hexagonal ordered Zr₀.₂₅Ti₀.₇₅ (112̄2) in P6₃/mmc, No. 194 / r2SCAN / surface formation energy 2.12 J m⁻²